DFT results

According to r2SCAN, YFe4Ge2 (space group #58) has a bulk modulus of 118 GPa. At the SevenNet-0 (machine-learned potential) level, ordered Sr0.5Ca0.5Zn2Al2N4 (space group #1) shows a bulk modulus of 119 GPa. According to r2SCAN, La3Ir3O11 (space group Pn-3) has a bulk modulus of 161 GPa. At the r2SCAN level, Sc3Co7B2 (space group #166) shows a bulk modulus of 163 GPa. According to PET-OMat-S (machine-learned potential), NiCo5Ge3 (space group P63/mcm) has a bulk modulus of 191 GPa. At the r2SCAN+rVV10 level, Pb4O2(SO4)(OH)2 (space group #2) shows a bulk modulus of 34 GPa. According to r2SCAN, CeIr2B2 (space group #70) has a bulk modulus of 194 GPa. According to PET-OMat-S (machine-learned potential), B2Al2NAs3 (space group C2) has a bulk modulus of 114 GPa. According to r2SCAN+rVV10, Sc6As5Te (space group #12) has a bulk modulus of 90 GPa. According to PET-OMat-S (machine-learned potential), Fe6InSb (space group #123) has a bulk modulus of 118 GPa. At the r2SCAN level, Sc3MnPd12 (space group P4/mmm) shows a bulk modulus of 159 GPa. According to HSE06, PdIn2 (space group #225) has a bulk modulus of 86 GPa. At the r2SCAN level, Sr2Pd3PtGe4 (space group #115) shows a bulk modulus of 95 GPa. According to r2SCAN, Ni8GeAs2 (space group #12) has a bulk modulus of 184 GPa. At the PBEsol level, La2Rh4CuBi3 (space group #115) shows a bulk modulus of 116 GPa. At the r2SCAN level, NiPdCu6 (space group P4/mmm) shows a bulk modulus of 173 GPa.